Simulation summary

Formula  Symmetry  Functional  Remark  Result
CaAg5In2  Immm  r2SCAN  -  volume 21.7 Å^3/atom
Zn2TeS  I-42d  r2SCAN+rVV10  -  volume 23.4 Å^3/atom
chalcopyrite MgGeP2 (110)/cubic SiGe (110) heterostructure  -  r2SCAN+rVV10 with HSE06 band edges  not checked against measurements  barrier height for holes going from MgGeP2 to SiGe -1.18 eV; barrier height for electrons going from SiGe to MgGeP2 -0.10 eV
NdRh2P2  P4/nmm  r2SCAN  -  D(E_F) 0.45 per eV per atom
glaserite-type Rb3LuV2O8  -  r2SCAN  -  valence-band separation E_v1 − E_v2 0.00 eV
Ba3Zn8In3  Immm  r2SCAN  -  average QTAIM atomic volume of Ba 26.5 Å3; average QTAIM atomic volume of Zn 21.5 Å3; average QTAIM atomic volume of In 27.9 Å3
BaCo2(PO4)2  P-3  r2SCAN+U  -  ΔE_hull 24 meV/atom; crystallographic density D_x 3.69 g/cm3
La3YRu2  C2/m  r2SCAN  -  maximum ρλ over the transport axes 43.3 ×10⁻¹⁶ Ω m²